First-principles data

Compound, Symmetry, Case, Method, Remark, Result
ordered AlAs0.2Sb0.8, "R3m, no. 160", pressure: 6 GPa, GAM, -, calculated band-gap energy 0.63 eV
Y2Ga2Te, R-3m, -, DFT-r2SCAN, -, Te 5s orbital occupancy per atom 1.6; normalized first moment of the occupied Te 5s projected density of states about EF -12.17 eV; Te 5p orbital occupancy per atom 4.5; normalized first moment of the occupied Te 5p projected density of states about EF -3.80 eV
YbRhB4, "Pbam, no. 55", -, DFT-r2SCAN, -, shear modulus 163 GPa; modulus of elasticity 390 GPa; Poisson's ratio 0.20; theoretical density 8.89 g/cm^3; bulk modulus (K) 213 GPa; universal anisotropy factor AU 0.12
Au(111) coating on BiOCl(001), -, -, r²SCAN+rVV10, this method failed a lab check: a work of adhesion's change between two substrates, work of separation 0.40 J/m^2; work of adhesion (lesser of the work of separation and twice the metal surface energy) 0.40 J/m^2; contact angle θ 132 deg
Mn2Ru2Al, I4/mmm, (101) surface, DFT-r2SCAN, -, vacuum work function 3.82 eV
PaIBr3, "C2/m, no. 12", -, r²SCAN+rVV10, -, Pa 6d orbital occupancy per atom 2.3; Pa 5f orbital occupancy per atom 1.8; VBM-referenced center of mass of the occupied Pa 5f partial DOS -1.10 eV; I 5p orbital occupancy per atom 5.0; VBM-referenced center of mass of the occupied I 5p partial DOS -3.01 eV; Br 4p orbital occupancy per atom 5.2
HfZrTi2Ge2Si6, "C2, no. 5", -, DFT-PBEsol, -, enthalpy of formation -0.59 eV/atom
Ca5GaAl4Si5, "P-6m2, no. 187", -, DFT-r2SCAN, -, bulk modulus K 59 GPa
Sc2BiO, "P4/nmm, no. 129", -, r²SCAN+rVV10, -, calculated band-gap energy 0.00 eV
CuScSnS3, Pnma, -, r²SCAN shifted to the HSE06 gap, -, refractive index in the long-wavelength limit 2.84; high-frequency relative permittivity 8.08; n at 589 nm 3.17; static electronic birefringence 0.120; optical birefringence at 589 nm 0.162; direct absorption onset at α = 1 μm⁻¹ 2.51 eV
eta-Mo3Fe3N, "Fd-3m, no. 227", -, DFT-r2SCAN, -, shear modulus 114 GPa; modulus of elasticity 294 GPa; Poisson's ratio 0.28; theoretical density 8.99 g/cm^3; bulk modulus (K) 227 GPa; universal anisotropy factor AU 0.02
Mg2PdAu, "P4/mmm, no. 123", -, DFT-r2SCAN, -, real part of the dielectric function at 633 nm -17; dielectric loss factor ε″ at 633 nm wavelength 7.9
orthorhombic Si2CN4(100)/rhombohedral GeTe(11-20), -, -, r²SCAN+rVV10 with HSE06 band edges, -, barrier height for holes going from Si2CN4 to GeTe -2.12 eV; barrier height for electrons going from GeTe to Si2CN4 2.94 eV
Pd4AlSb, "Pnma, no. 62", -, DFT-r2SCAN, -, calculated band-gap energy 0.00 eV
Pt3Au6ZnHg2, "Cmm2, no. 35", -, DFT-PBEsol, -, lowest optical phonon frequency at Γ (imaginary shown as negative) 47.03 cm-1
NbCo4Ga, "F-43m, no. 216", -, DFT-r2SCAN, -, lowest optical phonon frequency at Γ (imaginary shown as negative) -50.62 cm-1
BiCd2InO6, "R3, no. 146", -, DFT-r2SCAN, -, splitting of the top two valence bands 0.00 eV
AgPSe, "Pnma, no. 62", -, DFT-r2SCAN, -, volume per atom 22.8 Å³ per atom
amorphous As41Se46S13 (at.%), -, -, r²SCAN with HSE06's shift, "a learned potential made the glass; this method failed a lab check: Tauc gap, between like materials", calculated Tauc bandgap Eg 1.70 eV
CaIn2O4, "Cmcm, no. 63", spin-unpolarized, DFT-r2SCAN, -, enthalpy of formation -2.25 eV/atom
Cu3VSeS3, "R3m, no. 160", at a temperature of 300 K, DFT-r2SCAN, -, phonon thermal conductivity along the a axis 8.7 W m⁻¹ K⁻¹; lattice thermal conductivity along the b axis 8.7 W m⁻¹ K⁻¹; c-axis lattice thermal conductivity 9.7 W m⁻¹ K⁻¹
Ca2Pd6Sn(0001) surface, "P-3m1, no. 164", 6.0 Å slab, DFT-r2SCAN, doubtful, vacuum work function 4.33 eV
triclinic CaGe2O5, -, -, r²SCAN+rVV10, -, shear modulus 71 GPa; modulus of elasticity 183 GPa
monoclinic ZrS3(001) deposited on tetragonal Ca4Sb2O(001), -, -, r²SCAN+rVV10, -, work of separation 0.443 J/m^2; d_min (film–substrate) 3.03 Å; interface dipole Δ 0.683 eV
zinc-blende CdTe, F-43m, "Sb on Te's site, in the growth that favours it most", r²SCAN+rVV10 with HSE06 band edges, further charges may be stable, ΔEf(q = +1) with the Fermi energy at the VBM 1.09 eV; ΔEf(q = 0) with the Fermi energy at the VBM 0.91 eV; ΔEf(q = -1) with the Fermi energy at the VBM 1.43 eV
TlHoS2, "R-3m, no. 166", -, r²SCAN+rVV10, -, average on-site IFC (Tl) 27 N/m; average on-site IFC (Ho) 137 N/m; average on-site IFC (S) 95 N/m
MnFePtNi3, "Pmmm, no. 47", 1/1 SL, PET-OMat-S (machine-learned potential), -, bulk modulus K 174 GPa
Ca2Ni3IrSb4, P-4m2, -, DFT-r2SCAN, -, theoretical density 7.74 g/cm^3
Ag2MnSiS4, "I-42m, no. 121", -, r²SCAN shifted to the HSE06 gap, -, refractive index in the long-wavelength limit 2.37; high-frequency relative permittivity 5.64; n at 589 nm 2.51; static electronic birefringence 0.064; optical birefringence at 589 nm 0.067; direct absorption onset at α = 1 μm⁻¹ 2.74 eV
Sr2GeO4, "I4/mmm, no. 139", -, DFT-r2SCAN, -, r2SCAN Boltzmann-transport lattice thermal conductivity κl along the best-conducting direction at 300 K 10.28 W m⁻¹ K⁻¹
CaAl2S4(001) surface, "Imma, no. 74", -, DFT-r2SCAN, -, surface ionization energy 6.80 eV
BiCu2GaSe4, "I-42m, no. 121", -, DFT-r2SCAN, -, refractive index n⊥ for polarisation normal to c 3.335; n (E ∥ c) 3.126